HSEsol run on wurtzite InSb (P63mc) finished: total magnetic moment per formula unit = 0.00 μB
LDA run on zinc-blende MnTe (remark: not the ground state) finished: magnetic moment = 4.33 μB/formula unit
r2SCAN run on Nb2N3 (C2/c) finished: total spin moment = 0.00 μB per formula unit
r2SCAN run on CaBeSi2C3 (P63/mmc) finished: net magnetic moment per f.u. = 0.00 μ_B